Crystal, Symmetry, Theory, Remark, Result
Ce2 Ni1 Zn3, No. 25, DFT-PBEsol, -, conventional cell volume 110.8 Å³; number of atoms in the cell 6
Ca2 Ir1 O6 Ta1, No. 14, DFT-PBEsol, -, conventional cell volume 233.0 Å³; number of atoms in the cell 20
Bi2 Mg1 Sn2, No. 36, DFT-PBEsol, -, conventional cell volume 559.5 Å³; number of atoms in the cell 20
Cu2 Ge1 Se3 Te1 Zn1, No. 8, DFT (LDA), -, conventional cell volume (16 atoms) 357.5 Å³
C6H28N6S6Ge2, No. 2, DFT (LDA), doubtful: the cell isn't fully relaxed, conventional cell volume 916.6 Å³; number of atoms in the cell 96
B2 Ca1 S6 Y1, No. 148, BLYP, -, conventional cell volume (hexagonal axes) 723.4 Å³; number of atoms in the cell 30
BiF5, Pnma, r2SCAN+rVV10, -, conventional cell volume (Z = 4) 382.3 Å³
K2 Pa1 Sr1 Te4, No. 10, r2SCAN+rVV10, -, conventional cell volume 301.2 Å³; number of formula units Z 1
PdZnIn4, P4/mmm, DFT (r2SCAN), -, conventional cell volume 134.3 Å³; number of atoms in the cell 6; volume per atom 22.38 Å³
BaSr3Ga4Si4, P-6m2, DFT (r2SCAN), -, conventional cell volume 295.8 Å³; number of atoms in the cell 12
Bi2Co2O5, Pca21, r2SCAN+U+rVV10, -, conventional cell volume (Z = 8) 1085 Å³; volume per atom 15.07 Å³
Mo2 Nb3 Ta2, No. 166, DFT (r2SCAN), -, conventional cell volume (hexagonal axes) 361.4 Å³; number of formula units Z 3
Hf3 Ni1 Si4, No. 6, PET-OMat-S (machine-learned potential), -, conventional cell volume 130.0 Å³; number of atoms in the cell 8
Cu2 Fe1 S4 Sn1, No. 42, PET-OMat-S (machine-learned potential), -, conventional cell volume 638.7 Å³; number of atoms in the cell 32; volume per atom 19.96 Å³
Cs2SrF4, I4/mmm, SevenNet-l3i5 (machine-learned potential), -, conventional cell volume (14 atoms) 349.3 Å³
Hg5 S1 Se3 Te1, No. 160, DFT (LDA), -, conventional cell volume (hexagonal axes) 858.5 Å³; number of formula units Z 3
Ag3 As2 K1 Rb2, No. 166, r2SCAN+rVV10, -, conventional cell volume (hexagonal axes) 689.3 Å³; number of formula units Z 3
K1 O6 Rb1, No. 12, AM05, -, conventional cell volume 284.4 Å³; number of atoms in the cell 16
B2 Ga1 Ni5 Zn2, No. 127, DFT (r2SCAN), -, conventional cell volume 208.4 Å³; number of formula units Z 2; volume per atom 10.42 Å³
Pd1 Ra2, No. 205, DFT (r2SCAN), -, conventional cell volume 541.8 Å³; number of formula units Z 4
B2 PtAl, -, DFT-PBE, -, conventional cell volume (2 atoms) 29.49 Å³
Fe2 Ir1 Mn1 Pt2, No. 123, DFT-PBE, -, conventional cell volume (6 atoms) 83.58 Å³
N5 O1 Zr6, No. 12, DFT (r2SCAN), -, conventional cell volume 289.9 Å³; number of formula units Z 2
Al4 As3 N1, No. 38, DFT (LDA), -, conventional cell volume (Z = 2) 299.0 Å³
Ge2 S1 Se3, No. 6, r2SCAN+rVV10, -, conventional cell volume 133.2 Å³; number of atoms in the cell 6; volume per atom 22.20 Å³
Mg2B2C, C2/m, hybrid DFT (HSE06), doubtful, conventional cell volume 132.3 Å³; number of formula units Z 2
La1 Pt9 Sr2, No. 166, DFT (r2SCAN), -, "conventional cell volume (hexagonal axes, 36 atoms) 693.0 Å³"
Ba16AgCu15O24, Cm, r2SCANh, -, conventional cell volume 2370 Å³; number of formula units Z 2
Au3 Pt2 Y1, No. 44, HISS, -, conventional cell volume (12 atoms) 221.8 Å³; volume per atom 18.48 Å³
TiBe2Si2, I4/mmm, DFT-PBE, -, conventional cell volume (10 atoms) 126.9 Å³; volume per atom 12.69 Å³
Cl8 Hf1 Zr1, No. 3, DFT (LDA), -, conventional cell volume (10 atoms) 246.8 Å³; volume per atom 24.68 Å³
Be1 Hg1 S5 Zn3, No. 160, SG4, -, conventional cell volume (hexagonal axes) 578.2 Å³; number of formula units Z 3